DFT results

Zn2Sc3 in P4/mmm by r2SCAN meta-GGA → electrons per atom (filled shells, Sc 3d) 2.1, band centre from the Fermi level (filled shells, Sc 3d) -1.30 eV, electrons per atom (filled shells, Zn 3d) 9.9, band centre from the Fermi level (filled shells, Zn 3d) -7.23 eV
Bi2K4O5 in P-1 by r2SCAN + SOC → valence spin splitting 0.00 meV, valence spin splitting coefficient α 0.00 eV Å, conduction spin splitting 0.00 meV, conduction spin splitting coefficient α 0.00 eV Å
ZnRh2Sc6 in Immm by r2SCAN meta-GGA → width of hyperbolic range 0.00 eV, mean interband ε2 from 800 to 2500 nm 43
AlPtCa in Pnma, neutral V_Al center, Al-rich chemical potentials by r2SCAN meta-GGA → defect formation energy 1.8 eV
Li3CmSb2 in P-3m1 by r2SCAN meta-GGA → sizes of spin moments (with spin-orbit coupling, Cm) 6.75 μB, net spin moment (with spin-orbit coupling) 6.84 μB per formula unit
V3Si2O9H4 in P31m by HSE06 hybrid DFT → calculated band gap 1.8 eV
ordered AlSb0.5As0.5 in I-42d, 600 K by r2SCAN+rVV10 → median free path (heat carriers) 170 nm, median speed (heat carriers) 2.6 km/s, median lifetime (heat carriers) 66 ps
C26H28N6 in P-1 by r2SCAN+rVV10 → elastic constant (C45) 1.3 GPa, elastic constant (C46) -0.3 GPa, elastic constant (C56) -0.9 GPa
TiP2S6 in R3, freestanding sheet, 2-layer slab by DFT-LDA → surface electron affinity 5.2 eV
Rh3Fe in I4/mmm by r2SCAN meta-GGA → states at the Fermi level 0.85 per eV per atom
Sc11Te16 in P2/m by r2SCAN+rVV10 → density 5.31 g/cm³, energy above competing phases 2 meV/atom, cohesive energy 4.64 eV/atom, states at Fermi level 0.24 per eV per atom
Cd5CaO6 in C2/m by r2SCAN shifted to the HSE06 gap → calculated onset above band gap 1.17 eV, onset of direct absorption at 10 per μm 3.18 eV, direct absorption at 589 nm 0.070 per μm, efficiency of an ideal solar cell 0.5 μm thick by direct absorption 5.7 %
Pb2RbP5O15 in Pc by r2SCAN shifted to the HSE06 gap → onset of direct absorption at 1 per μm 6.09 eV, calculated onset above band gap 0.31 eV, onset of direct absorption at 10 per μm 6.40 eV, direct absorption at 589 nm 0.00 per μm, efficiency of an ideal solar cell 0.5 μm thick by direct absorption 0.0 %
CaSnO3(100) [Pnma] contacted by Mg(0001) [P6_3/mmc] by r2SCAN+rVV10 with HSE06 band edges (remark: this method failed a lab check: a barrier's change between two metals on one substrate) → electron barrier -0.177 eV, hole barrier 4.39 eV
GaCuFrF6 in Imma by r2SCAN meta-GGA → electrons per atom (filled shells, Cu 3d) 9.1, band centre from the valence band top (filled shells, Cu 3d) -2.11 eV, electrons per atom (filled shells, Ga 4s) 0.4, band centre from the valence band top (filled shells, Ga 4s) -7.73 eV, electrons per atom (filled shells, Ga 4p) 0.6, band centre from the valence band top (filled shells, Ga 4p) -5.72 eV
ZnCo2MnC in P4/mmm by r2SCAN meta-GGA → log moment slope with log volume 1.14
K3H2Cl in P-3m1 by r2SCAN+rVV10 → electron mass (in the ab plane) 0.66 m_e, electron mass (along c) 0.41 m_e
Cd4KAs3 in R-3m by r2SCAN+rVV10 (remark: without LO-TO splitting) → top optical phonon 195 cm-1
ordered Rb0.5Na1.5CuP in Pm by r2SCAN meta-GGA → field gradient Vzz (Rb) -4.17 ×10²¹ V/m², field gradient's asymmetry (Rb) 0.23, quadrupole coupling size (Rb) 13.5 MHz, highest NQR line (Rb) 6.80 MHz, field gradient Vzz (Cu) -9.91 ×10²¹ V/m², field gradient's asymmetry (Cu) 0.18
CuSrGe2 in Cmcm by r2SCAN meta-GGA → states at the Fermi level per eV per atom of its element (Sr 4d) 0.28, states at the Fermi level per eV per atom of its element (Cu 3d) 0.14, states at the Fermi level per eV per atom of its element (Ge 4s) 0.042, states at the Fermi level per eV per atom of its element (Ge 4p) 0.36
Sc3IrB7 in Cmcm by r2SCAN meta-GGA → interband ε2 (3 eV) 12, interband ε2 (5 eV) 9.2
RuHfSr2O6 in Fm-3m by r2SCAN meta-GGA → site moments (Ru) 1.13 μB, site moments (O) 0.08 μB
AgCuRb4P2 in C2/m by r2SCAN+rVV10 → field gradient Vzz (Rb) -3.52 ×10²¹ V/m², field gradient's asymmetry (Rb) 0.36, quadrupole coupling size (Rb) 11.4 MHz, highest NQR line (Rb) 5.80 MHz, field gradient Vzz (Cu) -9.86 ×10²¹ V/m², field gradient's asymmetry (Cu) 0.01
InLi2RbBr5Cl in P1 by r2SCAN meta-GGA → mean distance from Br to its 3 nearest neighbours 2.736 Å